DFT results

Calculations on La₃NiGe₂ (Pnma) with r²SCAN (remark: the crystal is unstable) yield an energy given off on taking up H2 of 1.83 eV per molecule.